Calculated properties

Calculations on a random alloy of BiSbTe3 [R-3m] with HSE06 hybrid DFT yield a theoretical band gap of 0.6 eV.
With DD-r2SCANH with spin-orbit coupling, we obtain for CsBiSiS4 [P21/c] a theoretical band gap of 3.3 eV.